compound, symmetry, functional, energy above the convex hull [meV atom⁻¹], atomisation energy per atom [eV per atom], calculated density [g/cm³], ΔHf (incl. SOC) [eV per atom]
HgUI6, P-1, r2SCAN+rVV10, 28, 2.69, 5.93, -0.747